## Al4NP3 in R3m
r2SCAN results
cell volume (hexagonal axes): 428.3 Å³
number of atoms in the cell: 24

## ordered Sb2S0.5Se1.5Te in R3m
r2SCAN+D3(BJ) results
cell volume (hexagonal axes, 30 atoms): 847.3 Å³

## Pt2Cu2H in Fd-3m
r2SCAN results
cell volume (Z = 8): 490.4 Å³
volume per atom: 12.26 Å³

## Cu2ZnBr4 in I-42m
r2SCAN+D3(BJ) results
cell volume: 344.2 Å³
number of formula units Z: 2

## Ga3B2As5 in R3m
r2SCAN results
cell volume (hexagonal axes, 30 atoms): 571.4 Å³

## 3R-NbS2 in R3m
r2SCAN+rVV10 results
cell volume (hexagonal axes, 9 atoms): 178.0 Å³
volume per atom: 19.77 Å³

## ScAgSe2 in R-3m
SevenNet-0 (machine-learned potential) results
cell volume (hexagonal axes): 267.2 Å³
number of atoms in the cell: 12

## Ti6W3Ni2Pd in Immm
r2SCAN+rVV10 results
cell volume (24 atoms): 353.1 Å³

## Ba4Mn3ThO12 in R-3m
r2SCAN+U results
cell volume (hexagonal axes): 861.6 Å³
number of atoms in the cell: 60

## InSbCl6 in P312
BEEF-vdW results
cell volume: 246.8 Å³
number of formula units Z: 1

## NaLaGa4 in P-6m2
r2SCAN results
cell volume: 127.1 Å³
number of formula units Z: 1
volume per atom: 21.19 Å³

## orthorhombic RuB2
r2SCAN+rVV10 results
cell volume (6 atoms): 53.52 Å³